compound  symmetry  system  functional  result
C14H8N2S2  P21/c  -  r2SCAN+rVV10 shifted to the HSE06 gap  long-wavelength index of refraction 2.07; high-frequency dielectric constant 4.29; real part of the complex refractive index at 589 nm 2.24; long-wavelength birefringence 0.259; Δn(589 nm) 0.345; Abbe value 6.1
GaAlGe$_{2}$Si$_{4}$Te$_{2}$  No. 156  -  HSE06  HSE06 Fermi surface complexity factor for electrons 6.9; m$_{e}$* (HSE06, lightest direction) 0.39 m_e; effective mass m* of electrons along the axis of largest mass from the HSE06 hybrid functional 0.42 m_e; minimum same-k energy spacing from the lowest conduction band to the next near the conduction band minimum in HSE06 0.04 eV; assured electron Fermi-surface complexity factor N$_{v}$*K* at the HSE06 level 6.9; assured electron DOS mass m$_{de}$ calculated with the HSE06 hybrid functional 1.46 m_e
Hf(CN$_{2}$)$_{2}$  No. 60  -  r2SCAN  crystallographic density D$_{x}$ 3.80 g/cm^3; energy relative to competing phases 25 meV/atom; cohesive energy E$_{c}$ 6.45 eV per atom
RhPSe  P213  at 600 K  r2SCAN  wavenumber below which vibrational modes carry 50% of the heat current 93 1/cm; wavenumber below which vibrational modes carry 90% of the heat current 159 1/cm
Ba$_{6}$Al$_{12}$O$_{23}$(O$_{2}$)  No. 5  -  derived from HSE06, and from the study of self-trapping (r2SCAN, with the carrier's self-interaction removed), with any spin-orbit correction  theoretical energy gap, corrected for any spin-orbit coupling, minus the depth of the self-trapped hole (STH) state measured from the VBM 2.81 eV
Au$_{2}$SiTe$_{3}$  No. 9  -  r2SCAN+rVV10  elastic constant C$_{46}$ -3.3 GPa
ScZr$_{2}$Sn  No. 63  (041) slab  r2SCAN  vacuum work function 3.88 eV
YRh$_{2}$Sn  No. 225  -  r2SCAN  atomic volume 18.1 A^3/atom
Pt$_{2}$RhIn  No. 139  -  r2SCAN  electronic density of states at the Fermi level N(E$_{F}$) 0.74 per eV per atom
Nb4Cu3  P6/mmm  -  HSE06  atomic volume 15.2 A^3/atom
Li$_{2}$TlSbBr$_{6}$  No. 148  -  r2SCAN+rVV10  theoretical minimum direct band gap 2.64 eV; theoretical E$_{g}$^SOC 2.22 eV
K$_{3}$Na$_{3}$SnBr$_{8}$  No. 166  -  r2SCAN+rVV10  energy above the convex hull 22 meV/atom; cohesive energy E$_{c}$ 3.10 eV per atom; crystallographic density D$_{x}$ 3.28 g/cm^3; ΔH$_{f}$ (incl. SOC) -1.658 eV per atom
Li$_{2}$CuSn  No. 216  -  r2SCAN  reflectance dip wavelength 530 nm; reflectance at the local minimum of the reflection spectrum 3 %
Ag2CuPdBr6  P1  -  HSE06  max. abs. magnetic moment per Cu atom (within atomic spheres) 0.52 μB
SrIr$_{2}$Ga$_{2}$  No. 129  -  r2SCAN  avg. Bader charge (Sr) 1.42 e; avg. Bader charge (Ir) -1.19 e; avg. Bader charge (Ga) 0.48 e
ZrCd$_{2}$  No. 141  -1.5% biaxial strain in the (001) plane  r2SCAN  a 4.307 Å; lattice parameter c 27.36 Å; crystallographic density D$_{x}$ 8.275 g/cm^3; average nearest-neighbour interatomic distance 3.045 Å; minimum first-shell distance around Cd 3.045 Å; first-shell Cd bond distance (max.) 3.157 Å